Within r2SCAN, intermetallic Sc6Au5In in Immm is found to have a real relative permittivity (n² − k²) at 633 nm of -0.57 and an absorptive part ε2 of the complex permittivity for 633 nm light of 9.2.

Within HSE06, Mn2 S1 Se2 in R-3m is found to have a maximum spin magnetic moment on a single atom of 4.155 μB.

The (11-20) surface plane of intermetallic TiPd4Al3 in R-3m (film thickness 8.7 Å) was studied in r2SCAN, where its surface energy γ equals 1.42 J/m2.

Within r²SCAN+U, bismuth nickel ruthenium oxide (Bi2NiRuO6) in P21/c is found to have a ΔE_hull of 37 meV atom⁻¹, a D_calc of 9.10 g/cc and a DFT+SOC formation energy of -1.190 eV/atom.

X1-neodymium oxyorthosilicate was studied in r2SCAN, where its root mean square displacement (RMSD) of Nd along the crystallographic a axis at 298 K equals 0.069 Å, its rms displacement of Nd along the b axis at 298 K equals 0.075 Å, its rms displacement of Nd along c at 298 K equals 0.062 Å, its root mean square displacement (RMSD) of Si along the crystallographic a axis at 298 K equals 0.062 Å, its rms displacement of Si along the b axis at 298 K equals 0.073 Å and its rms displacement of Si along c at 298 K equals 0.064 Å.

Within HSE06, the point defect Ce_Cd in cadmium silicon diphosphide chalcopyrite is found to have a charge-state transition level (0/+1) referenced to the VBM of 1.98 eV and a charge-state transition level (0/+1) under the CBM of 0.03 eV.

Within r²SCAN with HSE06 band edges, the point defect Si_Li in Li3 Na1 O4 Si1 in I41/a (Wyckoff site 16f, x = 0.03, y = 0.09, z = 0.56, optimal growth conditions for forming this defect) (remark: further charges may be stable) is found to have a defect formation enthalpy with the Fermi energy at midgap of 1.34 eV.

The 155Gd Mössbauer spectrum of GdCrO4 in I4122 was studied in r2SCAN, where its Gd isomer shift relative to the SmPd3 source equals 0.58 mm/s, its nuclear quadrupole coupling constant of gadolinium equals -1.51 mm/s, its main component Vzz of the EFG tensor at Gd equals -3.44 ×10²¹ V/m² and its EFG asymmetry (Gd) equals 0.96.